First-principles data

crystal & space group & functional & remark & net magnetic moment [μB per formula unit] \\
\hline
Sc4AuGa3 & P4/mmm, no. 123 & r2SCAN+rVV10 & - & 0.00 \\
CuFeSe2 & P3m1 & MS2 & another spin order may be lower & 4.0 \\
GdY5 & Pm, no. 6 & DFT (PBEsol) & another spin order may be lower & 8.00 \\
CoCrZrO5 & P-1, no. 2 & r2SCAN+U & - & 2.0 \\
Cs2BaBr4 & P-4 & r2SCAN+rVV10 & - & 0.00 \\
InGa2AlSe4 & P3m1, no. 156 & rev-vdW-DF2 & - & 0.00 \\
Ti6TaPd9 & Fmmm, no. 69 & DFT (r2SCAN) & - & 0.00 \\
CdMnSn & P4/nmm, no. 129 & rev-vdW-DF2 & not the ground state & 0.00 \\
CuSc3O5 & Pmn2_1, no. 31 & DFT (r2SCAN) & - & 0.00 \\
KTiSe2 & C2/c, no. 15 & DFT (r2SCAN) & another spin order may be lower & 1.0 \\
Ba2FeNbO6 & Fm-3m & DFT (r2SCAN) & other calculations of this phase find no net moment & 5.0 \\
Pb2InTaO6 & Fm-3m & hybrid DFT (HSE06) & - & 0.00 \\
BaFeTe3 & P1, no. 1 & DFT (r2SCAN) & - & 0.00 \\
cesium tellurite & P321, no. 150 & r2SCAN+rVV10 & - & 0.00 \\
CoTi3Se6 & R-3, no. 148 & DFT (r2SCAN) & the magnetic order is undecided & 0.00 \\
CuOsF6 & P-1, no. 2 & r2SCAN+U & the magnetic order is undecided & 0.00 \\
PrMg3Zn4 & Im-3m, no. 229 & DFT (r2SCAN) & 4f moments left out & 0.00 \\
BaPd7ClF15 & R3, no. 146 & DFT (r2SCAN) & the magnetic order is undecided & 2.00 \\
LaCo2As2 & Fmmm, no. 69 & DFT (PBEsol) & another spin order may be lower & 1.63 \\
Ni2Sb2Te5 & P-3m1, no. 164 & r2SCAN+rVV10 & - & 0.00 \\
Sr32Mg15SiP32 & Cm & LAK & - & 0.00 \\
Nb3CoC4 & Pm-3m & DFT (PBEsol) & - & 0.26 \\
CsLiEu2O4 & Cmcm & DFT (r2SCAN) & - & 12.0 \\
Zr6O2N & Pnnm, no. 58 & DFT-LDA & - & 0.00 \\
PrAgSn & P63mc & DFT (r2SCAN) & 4f moments left out & 0.00 \\
La2Pd6B & R-3m, no. 166 & DFT (r2SCAN) & - & 0.00 \\
Na2CuSbS4 & I-42m, no. 121 & DFT (r2SCAN) & - & 0.00 \\
KMgH3 & Pm-3m & DFT (r2SCAN) & - & 0.00 \\
HfZr2Fe6Al3 & Immm, no. 71 & DFT (PBEsol) & another spin order may be lower & 2.58 \\
B20 chromium monogermanide & - & DFT (PBEsol) & - & 0.73 \\
V2Hg2C & P-3m1, no. 164 & DFT (r2SCAN) & - & 0.00 \\
Nb3IrB3 & C2/m, no. 12 & DFT (PBE) & - & 0.00 \\